orthorhombic CaNiSbO9P2 (Pnma, #62) | r²SCAN+U | conduction-band effective mass: 1.90 m₀
CsZn4(BO3)(PO4)2 (P21/m) | r2SCAN | conduction-band effective mass: 0.49 m₀
monoclinic Ti4CaSr3O12 (C2, #5) | r2SCAN | conduction-band effective mass: 0.87 m₀
tetragonal Ti2NaSbO6 (P4mm, #99) | r2SCAN | conduction-band effective mass: 1.40 m₀
KCdMnCl5 (C2/c) | r²SCAN+U+rVV10 | conduction-band effective mass: 0.59 m₀
rhombohedral NbAg3S3Se (R3m, #160) | LDA (remark: doubtful) | conduction-band effective mass: 0.58 m₀
C12H6N4O2Zn (Pc) | r²SCAN+rVV10 | conduction-band effective mass: 5.70 m₀
monoclinic C5H3N3O2 (P21/c, #14) | r²SCAN+rVV10 | conduction-band effective mass: 2.10 m₀
zircon-type VGdO4 | r2SCAN | conduction-band effective mass: 1.09 m₀
triclinic Cr3Y2O12 (P-1, #2) | r2SCAN | conduction-band effective mass: 5.20 m₀
trigonal In2Zn3S6 (P3m1, #156) | r²SCAN+rVV10 | conduction-band effective mass: 0.20 m₀
monoclinic Pt2SnHfSe8 (P2/m, #10) | r²SCAN+rVV10 | conduction-band effective mass: 0.36 m₀
monoclinic Hg3PbMg2Se3Te3 (Cm, #8) | r2SCAN | conduction-band effective mass: 0.09 m₀
triclinic C15H14BrNO2 (P-1, #2) | r²SCAN+rVV10 | conduction-band effective mass: 2.00 m₀
orthorhombic CIF3 (Cmce, #64) | r²SCAN+rVV10 | conduction-band effective mass: 7.30 m₀
monoclinic Zn3Hg2MgS6 (Cm, #8) | PBEsol | conduction-band effective mass: 0.14 m₀